Simulation summary

tetragonal ScCeSi [I4/mmm] | r2SCAN | unit cell volume (Z = 4): 296.9 Å³ | volume per atom: 24.74 Å³
orthorhombic CuBSeS [I212121] | r2SCAN | conventional cell volume (16 atoms): 246.6 Å³
tetragonal tetratantalum hafnium pentacarbide (HfTa4C5) [I4/mmm] | PET-OMat-S (machine-learned potential) | unit cell volume (Z = 2): 229.0 Å³
monoclinic CdCa3SrF10 [Cm] | r²SCAN+rVV10 | cell volume V: 411.0 Å³ | number of atoms in the cell: 30
Ru3NiSi4 [R3] | PBE | cell volume V (hexagonal axes, Z = 3): 307.8 Å³
CdZn4S5 [R3m] | Stillinger-Weber (force field) | cell volume (hexagonal axes): 621.8 Å³ | number of atoms in the cell: 30
triclinic Mn6LiO12 [P1] | r2SCAN | unit cell volume (Z = 3): 615.6 Å³ | volume per atom: 10.80 Å³
tetragonal zirconium silicon telluride (ZrSiTe) [P4/nmm] | LDA | cell volume: 120.1 Å³ | number of atoms in the cell: 6
LaScTiBiO6 [Pm] | PBEsol | volume of the conventional unit cell: 140.7 Å³ | number of atoms in the cell: 10
orthorhombic Ti2YKO6 [Amm2] | r2SCAN | volume of the unit cell: 235.0 Å³ | number of formula units Z: 2 | volume per atom: 11.75 Å³
monoclinic Al4PAsSb2 [Cm] | PBEsol | conventional cell volume: 403.3 Å³ | number of formula units Z: 2
cubic AuPd4Sc [F-43m] | LDA | unit cell volume: 379.2 Å³ | number of formula units Z: 4
Rb2YScS4 [P-3m1] | optB86b-vdW | volume of the unit cell (8 atoms): 202.6 Å³ | volume per atom: 25.32 Å³
V [Fddd] | r²SCAN+SOC | unit-cell volume (8 atoms): 107.4 Å³
monoclinic Sn2NiAg5 [Pm] | SevenNet-0 (machine-learned potential) | cell volume (Z = 1): 147.0 Å³
tetragonal ZrIn2F6 [I41] | PBE | cell volume: 1090 Å³ | number of formula units Z: 4
tetragonal Al2NiCo [P4/mmm] | LDA | unit-cell volume (4 atoms): 44.58 Å³ | volume per atom: 11.15 Å³
tetragonal GaCu2AsSe4 [I-42m] | r2SCAN | volume of the unit cell: 369.2 Å³ | number of atoms in the cell: 16
PdBi [Pm-3m] | r2SCAN | volume of the unit cell (Z = 1): 42.30 Å³
ZnTiF6 [Fm-3m] | PBEsol | unit cell volume (Z = 4): 467.4 Å³ | volume per atom: 14.61 Å³
orthorhombic LuAP (LuAlO3) [Imma] | MACE-MPA-0 (machine-learned potential) | cell volume: 201.4 Å³ | number of formula units Z: 4 | volume per atom: 10.07 Å³
tetragonal SnHg2Se4 [I-4] | RPBE | unit cell volume: 458.8 Å³ | number of formula units Z: 2 | volume per atom: 32.77 Å³
triclinic Hg2Be8Po7Te3 [P1] | r2SCAN | unit cell volume: 532.2 Å³ | number of atoms in the cell: 20
tetragonal Co2BaS2 [I4/mmm] | r2SCAN | volume of the conventional unit cell (10 atoms): 182.2 Å³
FeBi [Cmcm] | MACE-MPA-0 (machine-learned potential) (remark: not the ground state; doubtful: it relaxed to a cell whose proportions differ from the given one's by over 8%) | unit cell volume (Z = 4): 170.0 Å³ | volume per atom: 21.24 Å³
tetragonal chromium(II) fluoride (CrF2) [P42/mnm] | PET-OMat-S (machine-learned potential) (remark: not the ground state) | cell volume V (6 atoms): 80.64 Å³
V2FeNi3Zn6 [I4mm] | SevenNet-l3i5 (machine-learned potential) | volume of the conventional unit cell (24 atoms): 305.6 Å³
Ta3N5 [Cmcm] | r²SCANh | unit cell volume: 407.0 Å³ | number of atoms in the cell: 32
orthorhombic Mn2Cu3Ca4O4S4 [Ibam] | r2SCAN | volume of the conventional unit cell (Z = 4): 1012 Å³ | volume per atom: 14.88 Å³
MoCo3 [Pm-3m] | SevenNet-l3i5 (machine-learned potential) | unit cell volume: 46.45 Å³ | number of atoms in the cell: 4 | volume per atom: 11.61 Å³
trigonal Zn4Be4S5Se3 [P3m1] | PET-MAD-S 1.6 (machine-learned potential) | volume of the unit cell: 289.2 Å³ | number of formula units Z: 1
tetragonal lead fluoride (PbF2) [P42/mnm] | r2SCAN | unit cell volume: 122.5 Å³ | number of atoms in the cell: 6